C₂₄H₃₀Cd₂N₂O₁₀ (space group P1̄, no. 2) was studied in r2SCAN+rVV10, where its C24 equals -4.0 GPa, its C25 equals -0.1 GPa, its C26 equals -2.6 GPa, its C34 equals -4.5 GPa, its C35 equals -6.3 GPa and its C36 equals 3.0 GPa. K₅Hg₃F₁₂ (space group P6̄2m, no. 189) was studied in r2SCAN meta-GGA, where its formation energy from the elements equals -2.3 eV atom⁻¹.